Computed values

formula & symmetry & theory & magnetization M [μB/atom] \\
\hline
strontium manganese molybdenum oxide (Sr₂MnMoO₆) & I4/mmm & r2SCAN & 0.40 \\